Calculated properties

tetragonal TaAs (space group I4₁md) was studied in r²SCAN, where its 50 K vibrational entropy equals 4.2 J/(mol K), its 100 K vibrational entropy equals 17.8 J/(mol K), its 200 K vibrational entropy equals 43.2 J/(mol K), its 298 K vibrational entropy equals 61.0 J/(mol K), its 600 K vibrational entropy equals 94.6 J/(mol K) and its 1000 K vibrational entropy equals 119.8 J/(mol K).
Within r²SCAN+rVV10, harmonic, monoclinic Ga₂GeBr₈ (space group C2/m) is found to have a high-to-low edge ratio of the lowest-lying vibrational band gap at the r2SCAN level (1 if no gap opens) of 1.11, a r2SCAN ZPE of 21.9 meV/atom and a vibrational contribution to the entropy at 298 K using the r²SCAN functional of 509 J/(mol K).
Within r²SCAN, HfZrO₄ (space group P2₁/c) is found to have a 50 K vibrational entropy of 7.8 J/(mol K), a 100 K vibrational entropy of 28.8 J/(mol K), a 200 K vibrational entropy of 76.8 J/(mol K), a 298 K vibrational entropy of 118.2 J/(mol K), a 600 K vibrational entropy of 208.2 J/(mol K) and a 1000 K vibrational entropy of 281.4 J/(mol K).
Within PBEsol+DMFT, tetragonal Cu₂Ni₂InSb (space group P4̄m2) (2/2 SL) is found to have a Sommerfeld coefficient of 13.824 mJ/(mol K²).
Within r²SCAN, tetragonal La₂RhCu₃Ge₄ (space group P4̄m2) is found to have a ΔE_hull of 66 meV/atom, a cohesive energy of 4.68 eV atom⁻¹, a Fermi-level density of states of 0.54 per eV per atom, a band value of the electronic specific heat coefficient of 12.8 mJ/(mol K²) and a theoretical density of 7.84 g/cm³.
tetragonal MgP (space group P4₂/mnm) was studied in r²SCAN, where its 50 K vibrational entropy equals 2.8 J/(mol K), its 100 K vibrational entropy equals 12.0 J/(mol K), its 200 K vibrational entropy equals 32.6 J/(mol K), its 298 K vibrational entropy equals 48.8 J/(mol K), its 600 K vibrational entropy equals 81.2 J/(mol K) and its 1000 K vibrational entropy equals 106.2 J/(mol K).
Within r²SCAN, rhombohedral Sr₃Mg₂Zn₇ (space group R3̄m) is found to have a ΔE_hull of 43 meV/atom, a cohesive energy of 1.77 eV atom⁻¹, a Fermi-level density of states of 0.44 per eV per atom, a band value of the electronic specific heat coefficient of 12.4 mJ/(mol K²) and a theoretical density of 4.90 g/cm³.
Within r²SCAN, quasi-harmonic to first order, at constant pressure, with the electrons' part, if any, triclinic Cs₂Li₂GeO₄ (space group P1̄) is found to have a C_P (r²SCAN, T = 300 K) of 181.8 J/(mol K).
Within r²SCAN, cubic Sc₁₂Fe₆Al (space group Im3̄) is found to have a ΔE_hull of 110 meV/atom, a cohesive energy of 4.24 eV atom⁻¹, a Fermi-level density of states of 0.90 per eV per atom, a band value of the electronic specific heat coefficient of 40.1 mJ/(mol K²) and a theoretical density of 4.02 g/cm³.
Within r²SCAN, ZrCuSi (space group P4/nmm) is found to have a ΔE_hull of 0.0 meV/atom, a cohesive energy of 5.46 eV atom⁻¹, a Fermi-level density of states of 0.36 per eV per atom, a band value of the electronic specific heat coefficient of 2.52 mJ/(mol K²) and a theoretical density of 6.50 g/cm³.
monoclinic Sr₂Ca₃As₄ (space group P2₁/c) was studied in r²SCAN+rVV10, where its 50 K vibrational entropy equals 37.8 J/(mol K), its 100 K vibrational entropy equals 122.4 J/(mol K), its 200 K vibrational entropy equals 251.1 J/(mol K), its 298 K vibrational entropy equals 334.8 J/(mol K), its 600 K vibrational entropy equals 488.7 J/(mol K) and its 1000 K vibrational entropy equals 602.1 J/(mol K).
Within r²SCAN+U, trigonal CeMnIrO₆ (space group P3̄1c) is found to have a ΔE_hull of 241 meV/atom, a Fermi-level density of states of 0.04 per eV per atom, a band value of the electronic specific heat coefficient of 0.81 mJ/(mol K²), a theoretical density of 7.28 g/cm³ and a total DOS at the Fermi energy calculated with SOC of 0.07 per eV per atom.
Within PBEsol+DMFT, tetragonal Ta₂NbAu (space group P4/mmm) is found to have a Sommerfeld coefficient of 8.096 mJ/(mol K²).
cubic Sr₂NF (space group Fd3̄m) was studied in r²SCAN, where its 50 K vibrational entropy equals 10.4 J/(mol K), its 100 K vibrational entropy equals 39.2 J/(mol K), its 200 K vibrational entropy equals 88.8 J/(mol K), its 298 K vibrational entropy equals 124.0 J/(mol K), its 600 K vibrational entropy equals 190.4 J/(mol K) and its 1000 K vibrational entropy equals 240.4 J/(mol K).
Within r²SCAN+rVV10, BaPb2Sb2 (space group R-3m) is found to have a ΔE_hull of 0.0 meV/atom, a cohesive energy of 3.40 eV atom⁻¹, a Fermi-level density of states of 0.009 per eV per atom, a band value of the electronic specific heat coefficient of 0.10 mJ/(mol K²), a theoretical density of 7.27 g/cm³ and a spin-orbit-corrected formation energy per atom of -0.572 eV atom⁻¹.
Within r²SCAN, orthorhombic Pd₄Te (space group Fdd2) is found to have a ΔE_hull of 49 meV/atom, a cohesive energy of 3.92 eV atom⁻¹, a Fermi-level density of states of 0.65 per eV per atom, a band value of the electronic specific heat coefficient of 7.65 mJ/(mol K²), a theoretical density of 11.09 g/cm³ and a spin-orbit-corrected formation energy per atom of -0.176 eV atom⁻¹. In experiments on Pd4Te (primitive cubic), the density is 11.4 g/cm³ (pycnometry).